- SiC in Imm2, neutral C vacancy (V$_\text{C}$) (site 2 of 3), supercell of 30 atoms: PBE maximum displacement of a host atom from its unrelaxed position 0.334 Å
- Cd$_{3}$S$_{2}$Se in P3m1, neutral Cd self-interstitial (Cd$_\text{i}$), supercell of 36 atoms: PBE maximum displacement of a host atom from its unrelaxed position 0.163 Å
- γ-NaFeO$_{2}$, neutral Li interstitial defect (Li$_\text{i}$), supercell of 32 atoms: PBEsol maximum displacement of a host atom from its unrelaxed position 0.782 Å
- AlPO$_{4}$ in I$\bar{4}$, neutral Cu interstitial defect (Cu$_\text{i}$), biaxial ε$_{∥}$ = -1.5% on (001), 48 atoms/cell: PBEsol maximum displacement of a host atom from its unrelaxed position 0.185 Å
- In$_{3}$AsSb$_{2}$ in I$\bar{4}$m2, neutral Sb self-interstitial (Sb$_\text{i}$), supercell of 30 atoms: PBEsol maximum displacement of a host atom from its unrelaxed position 1.513 Å
- MnP-type PdGe in Pnma, neutral Ge interstitial, 32-atom cell: PBEsol maximum displacement of a host atom from its unrelaxed position 1.997 Å
- SiSn in F-43m, neutral Sn interstitial, 32-atom cell: PBEsol maximum displacement of a host atom from its unrelaxed position 1.742 Å